Simulation summary

intermetallic Hf2FeAu (space group #123) by r2SCAN meta-GGA => states at the Fermi level per eV per atom of its element (Hf 5d) 0.65, states at the Fermi level per eV per atom of its element (Fe 3d) 0.44, states at the Fermi level per eV per atom of its element (Au 5d) 0.13
CdHgSeS (space group #160), lithium on the cadmium site (Li_{Cd}) by HSE06 hybrid DFT => transition level above valence band (0/-1) 0.03 eV, transition level below conduction band (0/-1) 0.66 eV
hexagonal Hf5Al3N (10-10)/cubic ZnAl2S4 (110) stack by r²SCAN+rVV10 => shortest distance across 2.26 Å, interface dipole -0.33 eV
AlInCu2SeS3 (space group #1) by r2SCAN meta-GGA => electron density of states mass 0.18 m_e, effective density of conduction states at 300 K 2e+18 per cm³, distance to the next conduction band 1.28 eV, hole mass 1.1 m_e, hole density of states mass 1.8 m_e, effective density of valence states at 300 K 5.9e+19 per cm³